Calculated properties

1. Sc2ZrN (Immm): r2SCAN unit-cell volume 146.9 Å³, number of atoms in the cell 8
2. MoCo2Al (Fm-3m): r²SCAN+rVV10 (remark: doubtful) unit-cell volume (16 atoms) 199.9 Å³, volume per atom 12.49 Å³
3. K2Pd2NpSe4 (C2/m): r²SCAN+rVV10 unit-cell volume (Z = 2) 454.1 Å³
4. CrPd2Au6 (C2/m): r2SCAN unit-cell volume 299.3 Å³, number of atoms in the cell 18
5. Li2HgSnSeTe3 (Cm): MACE-MPA-0 (machine-learned potential) unit-cell volume 512.3 Å³, number of atoms in the cell 16
6. YCo2Ge2 (I4/mmm): r2SCAN unit-cell volume (Z = 2) 155.2 Å³, volume per atom 15.52 Å³
7. La2C2N4ClF (Pm): HSE06 unit-cell volume 153.0 Å³, number of formula units Z 1
8. Pb2ZrO4 (P42/mbc): r2SCAN unit-cell volume (Z = 4) 511.8 Å³
9. Au2Al2SSe3 (C2): r2SCAN unit-cell volume 378.3 Å³, number of formula units Z 2, volume per atom 23.64 Å³
10. Sc2Co2MnFeGe4 (C222): MACE-MPA-0 (machine-learned potential) (remark: not the ground state) unit-cell volume 301.9 Å³, number of formula units Z 2
11. TiMoN (P4/nmm): r2SCAN unit-cell volume 70.74 Å³, number of atoms in the cell 6
12. CdHfO3 (R-3): r2SCAN unit-cell volume (hexagonal axes, Z = 6) 394.2 Å³
13. Sn2FeNbO6 (Amm2): PBE unit-cell volume 279.8 Å³, number of formula units Z 2
14. Ti2GaN (P63/mmc): PBEsol unit-cell volume 101.2 Å³, number of atoms in the cell 8
15. NiI2 (C2/m): rVV10 unit-cell volume (Z = 2) 177.8 Å³
16. Ni2Ge3O8 (C2/m): HSE06 unit-cell volume (Z = 2) 265.5 Å³
17. Ti3Au2 (I4/mmm): r2SCAN unit-cell volume 169.9 Å³, number of formula units Z 2
18. MoNbS4 (P-6m2): GFN1-xTB (tight binding) unit-cell volume 102.2 Å³, number of formula units Z 1
19. Ni3Ge (I4/mmm): r2SCAN unit-cell volume (16 atoms) 177.3 Å³
20. ordered Zr0.5Ti0.5Zn2 (Pmmm): r²SCAN+D3(BJ) unit-cell volume (6 atoms) 93.89 Å³
21. Nb4CoP (P4/mcc): r2SCAN unit-cell volume (12 atoms) 187.3 Å³
22. Au2ZnIn2Se4S (Cm): PBEsol unit-cell volume (20 atoms) 505.7 Å³
23. SnSiO4 (I-4): PW91 unit-cell volume 221.5 Å³, number of formula units Z 2
24. PtNiGe2 (P4mm): PET-OMat-S (machine-learned potential) unit-cell volume (Z = 1) 59.97 Å³, volume per atom 14.99 Å³